{"compound": "gallium aluminum nitride Ga2AlN3", "space_group": "P3m1, #156", "method": "rSCAN", "electron band mass [m0]": 0.22}